First-principles data

compound & space group & method & unit cell volume (12 atoms) [Å³] & volume per atom [Å³] \\
\hline
In3SbBi2 & Pmm2 & DFT (PBEsol) & 344.7 & 28.73 \\